Simulation summary

r2SCAN+rVV10 predicts that orthorhombic Pb$_2$ZnF$_6$ (Aea2) has a V/N of 13.8 Å³/atom. DFT-r2SCAN predicts that orthorhombic Co$_4$NiZn (Amm2) has a V/N of 11.1 Å³/atom. DFT-r2SCAN predicts that monoclinic SrScCl$_5$ (P2$_1$/c) has a V/N of 28.1 Å³/atom. DFT-PBE gives monoclinic K$_2$Li$_3$GaO$_4$ (P2$_1$/c) (under biaxial strain of +1.6% in the (001) plane) a V/N of 13.1 Å³/atom.